Simulation summary

## SnSiGe2 [I-42d]
GFN1-xTB (tight binding) results
cell volume: 403.1 Å³
number of atoms in the cell: 16
volume per atom: 25.19 Å³

## CdMg₅S₅Se [P3m1]
DFT (r2SCAN) results
conventional cell volume (12 atoms): 284.6 Å³
volume per atom: 23.71 Å³

## Bi₄MnSe₇ [Cm]
r2SCAN+rVV10 results
volume of the unit cell (24 atoms): 661.4 Å³

## Hf3Ti2TaN6 [R3m]
DFT (r2SCAN) results
unit cell volume (hexagonal axes): 387.4 Å³
number of atoms in the cell: 36

## Pb2CdSnS4 [R-3m]
DFT (PBEsol) results
unit-cell volume (hexagonal axes): 566.9 Å³
number of atoms in the cell: 24
volume per atom: 23.62 Å³

## AgZn₂TlS₄ [I4̄2m]
hybrid DFT (HSE06) results
conventional cell volume (Z = 2): 362.0 Å³
volume per atom: 22.62 Å³

## Y₄CuSeS₂ [P2/m]
DFT (PBEsol) results
volume of the conventional unit cell: 171.7 Å³
number of formula units Z: 1

## KInGe₂O₆ [C2/c]
MACE-MPA-0 (machine-learned potential) results
cell volume (Z = 4): 560.4 Å³
volume per atom: 14.01 Å³

## CoBeB [Pnma]
DFT (r2SCAN) results
unit-cell volume (Z = 4): 89.04 Å³

## Y3VO6 [Cmc21]
DFT (r2SCAN) results
volume of the unit cell: 535.2 Å³
number of atoms in the cell: 40

## Y2Zr3CN4 [R3m]
DFT (r2SCAN) results
volume of the conventional unit cell (hexagonal axes, 30 atoms): 395.7 Å³

## Ti₄SnSiN₂ [P6̄m2]
hybrid DFT (HSE06) results
conventional cell volume (8 atoms): 104.4 Å³

## ScRhZn₄ [F4̄3m]
SevenNet-0 (machine-learned potential) results
volume of the unit cell (Z = 4): 369.1 Å³

## body-centered cubic W
revPBE results
unit cell volume: 32.62 Å³
number of atoms in the cell: 2
volume per atom: 16.31 Å³

## BF₃ [P1̄]
HSE06+D3 results
cell volume V (Z = 8): 473.6 Å³

## cubic GeTe
MACE-MPA-0 (machine-learned potential) results
cell volume V: 216.9 Å³
number of atoms in the cell: 8

## wurtzite LiCl
MACE-MPA-0 (machine-learned potential) results
cell volume: 86.18 Å³
number of atoms in the cell: 4
volume per atom: 21.55 Å³

## CuPt₃Al₈ [Pm3̄m]
MACE-MPA-0 (machine-learned potential) results
unit cell volume (12 atoms): 204.7 Å³
volume per atom: 17.06 Å³

## EuO [Fm-3m]
r2SCAN0 results
unit cell volume: 133.8 Å³
number of atoms in the cell: 8
volume per atom: 16.73 Å³

## Nb₂Mo₃ [R3̄m]
DFT (LDA) results
cell volume (hexagonal axes): 237.3 Å³
number of atoms in the cell: 15
volume per atom: 15.82 Å³

## LaGe₂ [Cmcm]
DFT (r2SCAN) results
cell volume V (12 atoms): 299.6 Å³
volume per atom: 24.97 Å³

## BaAlBr₆ [Fm3̄m]
MACE-MPA-0 (machine-learned potential) results
volume of the unit cell (32 atoms): 1525 Å³

## AuBr [Fm3̄m]
DFT (r2SCAN) results
volume of the unit cell: 191.9 Å³
number of formula units Z: 4

## In₂Ga₂AsSc₃N₈ [Pm]
SevenNet-l3i5 (machine-learned potential) results
remark: doubtful: it relaxed to a cell whose proportions differ from the given one's by over 8%
cell volume V (Z = 1): 224.8 Å³